First-principles data

We ran r²SCAN+rVV10 with HSE06 band edges on F-43m CdSe(110) on Fm-3m K2O(110) and found that its barrier height for holes going from CdSe to K2O is 0.29 eV and its barrier height for electrons going from K2O to CdSe is -1.54 eV.

When Sr2TiO4(001) (I4/mmm)/CdS(100) (F-43m) is calculated with r²SCAN+rVV10 with HSE06 band edges, the barrier height for holes going from Sr2TiO4 to CdS is -0.582 eV and the barrier height for electrons going from CdS to Sr2TiO4 is 0.842 eV.

When La2O2S(0001) (P-3m1)/BaTe(100) (Fm-3m) is calculated with r²SCAN+rVV10 with HSE06 band edges, the barrier height for holes going from La2O2S to BaTe is -1.52 eV and the barrier height for electrons going from BaTe to La2O2S is 0.52 eV.

When Ba2PbO4(110) (I4/mmm)/SrO(100) (Fm-3m) is calculated with r²SCAN+rVV10 with HSE06 band edges, the barrier height for holes going from Ba2PbO4 to SrO is -0.192 eV and the barrier height for electrons going from SrO to Ba2PbO4 is -2.56 eV.

We ran r²SCAN+rVV10 with HSE06 band edges on CdCl2(0001) (R-3m)/MoTe2(0001) (P63/mmc) and found that its barrier height for holes going from CdCl2 to MoTe2 is -3.66 eV and its barrier height for electrons going from MoTe2 to CdCl2 is -0.00437 eV.

When I4/mmm Ba2ZrS4(001) on F-43m AlP(110), fit 2 is calculated with r²SCAN+rVV10 with HSE06 band edges, the barrier height for holes going from Ba2ZrS4 to AlP is -0.354 eV and the barrier height for electrons going from AlP to Ba2ZrS4 is -1.26 eV.

We ran r²SCAN+rVV10 with HSE06 band edges on BaZrN2(001) (P4/nmm)/SrAs(10-10) (P-62m) and found that its barrier height for holes going from BaZrN2 to SrAs is -0.538 eV and its barrier height for electrons going from SrAs to BaZrN2 is 0.874 eV.

When Ba3V2O8(0001) (R-3m)/BiNbO4(010) (Pnna) is calculated with r²SCAN+rVV10 with HSE06 band edges, the barrier height for holes going from Ba3V2O8 to BiNbO4 is -0.01 eV and the barrier height for electrons going from BiNbO4 to Ba3V2O8 is 1.19 eV.

When GaP(100) (F-43m)/MgSe(100) (Fm-3m) is calculated with r²SCAN+rVV10 with HSE06 band edges, the barrier height for holes going from GaP to MgSe is 0.872 eV and the barrier height for electrons going from MgSe to GaP is 0.547 eV.

When CaS(100) (Fm-3m)/PdF4(010) (Fdd2), coincidence cell 3 is calculated with r²SCAN+rVV10 with HSE06 band edges, the barrier height for holes going from CaS to PdF4 is 0.542 eV and the barrier height for electrons going from PdF4 to CaS is 0.982 eV.

We ran r²SCAN+rVV10 with HSE06 band edges on Te(10-10) (P3121)/MoTe2(0001) (P63/mmc) and found that its barrier height for holes going from Te to MoTe2 is 0.471 eV and its barrier height for electrons going from MoTe2 to Te is -0.326 eV.

When Si(110) (Fd-3m)/GaAs(110) (F-43m) is calculated with r²SCAN+rVV10 with HSE06 band edges, the barrier height for holes going from Si to GaAs is -0.33 eV and the barrier height for electrons going from GaAs to Si is -0.52 eV. In experiments on the interface of Si with GaAs, the valence band offset is 0.05 eV (Si's edge is the higher, Si overlayer on f substrate, photoemission) and the conduction band offset is 0.19 eV (in size, (110) face, amorphous Si on GaAs(110), photoemission).

When SrBi2Ta2O9(100) (Cmc21)/BaWO4(001) (I41/a) is calculated with r²SCAN+rVV10 with HSE06 band edges, the barrier height for holes going from SrBi2Ta2O9 to BaWO4 is 0.76 eV and the barrier height for electrons going from BaWO4 to SrBi2Ta2O9 is -1.73 eV.

We ran r²SCAN+rVV10 with HSE06 band edges on ZrS2(0001) (P-3m1)/YCuO2(11-20) (P63/mmc) and found that its barrier height for holes going from ZrS2 to YCuO2 is -0.578 eV and its barrier height for electrons going from YCuO2 to ZrS2 is -2.83 eV.

We ran r²SCAN+rVV10 with HSE06 band edges on Nd2O2Se(0001) (P-3m1)/Al2O3(0001) (R-3c) (remark: 4f levels left out) and found that its barrier height for holes going from Nd2O2Se to Al2O3 is 1.82 eV and its barrier height for electrons going from Al2O3 to Nd2O2Se is -3.40 eV.

We ran r²SCAN+rVV10 with dielectric-dependent hybrid r²SCAN band edges on CuGaTe2(110) (I-42d)/CdSnP2(110) (I-42d) (remark: not checked against measurements) and found that its barrier height for holes going from CuGaTe2 to CdSnP2 is 0.62 eV and its barrier height for electrons going from CdSnP2 to CuGaTe2 is 0.47 eV.